Task: estimate the DFT-r2SCAN result for Li5Ga4 (space group #164).
Answer: minimum directional plasma frequency 4.62 eV, largest principal plasma frequency 5.04 eV, vF (rms) 9.79 10⁵ m/s, ρλ 21.7 10⁻¹⁶ Ω m², best-axis ρλ product 20.0 10⁻¹⁶ Ω m² and resistivity scaling figure of merit ρ0 × λ (worst axis) 22.7 10⁻¹⁶ Ω m²

Task: estimate the DFT-PBEsol result for KTcO3 (space group #221).
Answer: minimum directional plasma frequency 5.64 eV, largest principal plasma frequency 5.64 eV, vF (rms) 6.27 10⁵ m/s, ρλ 9.7 10⁻¹⁶ Ω m², best-axis ρλ product 9.7 10⁻¹⁶ Ω m² and resistivity scaling figure of merit ρ0 × λ (worst axis) 9.7 10⁻¹⁶ Ω m²